Task: estimate the DFT (r2SCAN) result for BaW₂TeO₉ in P2₁, monoclinic.
Answer: maximum longitudinal piezoelectric modulus e 0.88 C/m², maximum longitudinal piezoelectric strain coefficient 10.0 pC/N, maximum shear piezoelectric coefficient d 18.8 pC/N, magnitude of the hydrostatic piezoelectric coefficient d_h 5.9 pC/N, longitudinal piezoelectric g constant maximised over direction 48.7 mV m/N and (k_t²)_max 3.3 %

Q: What does r2SCAN+U give for Mn₃Sb(PO₄)₆ in R3, rhombohedral?
A: The theoretical density is 3.44 g/cm3.